Computed values

formula  space group  method  result
C5H18CeClO10  P-1  r2SCAN+rVV10  n(C 2p) per atom summed over filled states 2.4; barycentre of the filled part of the C 2p band referenced to the valence band edge Ev -7.12 eV; n(O 2p) per atom summed over filled states 4.8; barycentre of the filled part of the O 2p band referenced to the valence band edge Ev -6.39 eV; n(Cl 3p) per atom summed over filled states 5.6; barycentre of the filled part of the Cl 3p band referenced to the valence band edge Ev -4.04 eV
CoRh2Ga3  P4/mmm  r2SCAN  imaginary part of the dielectric constant due to interband transitions at 0.5 eV 35; imaginary part of the dielectric constant due to interband transitions at 0.75 eV 31; imaginary part of the dielectric constant due to interband transitions at 1 eV 27; imaginary part of the dielectric constant due to interband transitions at 1.25 eV 23; imaginary part of the dielectric constant due to interband transitions at 1.5 eV 20; imaginary part of the dielectric constant due to interband transitions at 2 eV 16
Hf4AuZnN2  P-6m2  r2SCAN  average QTAIM atomic volume of Hf 13.6 Å^3; average QTAIM atomic volume of Au 25.2 Å^3; average QTAIM atomic volume of Zn 22.0 Å^3; average QTAIM atomic volume of N 11.9 Å^3
Sc5RuRh4  P4/mmm  r2SCAN  modulus of rigidity (G) 66.9 GPa; Young's modulus E 175 GPa; lateral contraction ratio ν 0.31; mass per unit volume 7.44 g/cm^3; bulk modulus B 151 GPa; A^U 0.19